Simulation summary

[DFT-r2SCAN] Co₂FeGe₂ (Pmma): electrons per atom (filled shells, Ge 4p) = 3.0, band centre from the Fermi level (filled shells, Ge 4p) = -4.22 eV